Calculated properties

compound	symmetry	functional	net magnetic moment μ [μB per atom]
La3NiN3	P4/mmm	DFT-r2SCAN	0.0
cobalt titanium telluride CoTi<sub>4</sub>Te<sub>4</sub>	I4/m	DFT-PBEsol	0.0
double perovskite Cs2AgInF6	Fm-3m	r2SCAN+rVV10	0.0
lithium strontium palladium hydride LiSr<sub>2</sub>PdH<sub>5</sub>	Pmmm	DFT-HSE06	0.0
sodium copper tantalum selenide Na<sub>2</sub>CuTaSe<sub>4</sub>	P-42m	DFT-HSE06	0.0
LaRh3Zn2	P6/mmm	DFT-r2SCAN	0.0
Os2AgAu2Al3	P4mm	DFT-r2SCAN	0.0
Zr6Fe14Co8Zn	Fm-3m	DFT-r2SCAN	1.5